Calculated properties

DFT-LDA gives cubic HfFe4Pd (F-43m, #216) a total magnetic moment per formula unit of 7.94 μB.
DFT (r2SCAN) predicts that rhombohedral Sc4N3H (R-3m, #166) (remark: the magnetic order is undecided) has a total magnetic moment per formula unit of 0.00 μB.
DFT (r2SCAN) predicts that orthorhombic RbAuTe (Pmma, #51) has a total magnetic moment per formula unit of 0.00 μB.
DFT (r2SCAN) predicts that tetragonal Co3Pt (I4/mmm, #139) has a total magnetic moment per formula unit of 6.26 μB.
DFT (r2SCAN) predicts that hexagonal Sc3Ni2Al3Ge (P-6, #174) has a total magnetic moment per formula unit of 0.00 μB.
r2SCAN+rVV10 gives orthorhombic Ba2HgAs2 (Ibam, #72) a total magnetic moment per formula unit of 0.00 μB.
DFT (r2SCAN) gives rhombohedral Ba2ZnIrO6 (R-3m, #166) a total magnetic moment per formula unit of 0.00 μB.
rVV10 predicts that orthorhombic Fe2Te (Cmcm, #63) has a total magnetic moment per formula unit of 0.07 μB.
DFT (r2SCAN) gives rhombohedral EuIrGe2 (R-3m, #166) (remark: another spin order may be lower) a total magnetic moment per formula unit of 6.77 μB.
hybrid DFT (HSE06) gives CaGeO3 (Imma) a total magnetic moment per formula unit of 0.00 μB.
DFT (r2SCAN) predicts that monoclinic Ag3Ru4Te8SeCl (Pm, #6) has a total magnetic moment per formula unit of 0.00 μB.
DFT (r2SCAN) predicts that cubic Co4MnFe3 (Im-3m, #229) has a total magnetic moment per formula unit of 18.89 μB.
r2SCAN+rVV10 predicts that cubic Sr2PtSe (Fm-3m, #225) has a total magnetic moment per formula unit of 0.00 μB.
DFT (r2SCAN) gives FePdNi2B2 (Fmm2) (remark: not the ground state) a total magnetic moment per formula unit of 2.88 μB.
vdW-DF3-opt2 predicts that rutile cobalt difluoride (remark: in its own antiferromagnetic order) has a total magnetic moment per formula unit of 0.00 μB.
DFT (r2SCAN) predicts that orthorhombic TaVB2 (Pbcm, #57) has a total magnetic moment per formula unit of 0.00 μB.
DFT (r2SCAN) predicts that trigonal MgCl2 (magnesium dichloride) (P-31m, #162) has a total magnetic moment per formula unit of 0.00 μB.
DFT (r2SCAN) gives tetragonal Hg2Cr2OF6 (I41/amd, #141) a total magnetic moment per formula unit of 0.00 μB.
vdW-DF-cx predicts that tetragonal Ba2MnO4 (I4/mmm, #139) (remark: not the ground state) has a total magnetic moment per formula unit of 3.00 μB.
DFT (r2SCAN) predicts that tetragonal EuRhPd (P4122, #91) has a total magnetic moment per formula unit of 6.68 μB.
TM predicts that tetragonal CoCuAuNi2 (P4mm, #99) (remark: another spin order may be lower) has a total magnetic moment per formula unit of 2.5 μB.
DFT (PBE) predicts that tetragonal Cr2AsO6 (P42/mnm, #136) has a total magnetic moment per formula unit of 0.00 μB.
DFT (r2SCAN) predicts that rhombohedral Ti8C5 (R-3m, #166) has a total magnetic moment per formula unit of 0.00 μB.
r2SCAN+U predicts that monoclinic Fe5Si3O12 (Cc, #9) has a total magnetic moment per formula unit of 5.0 μB.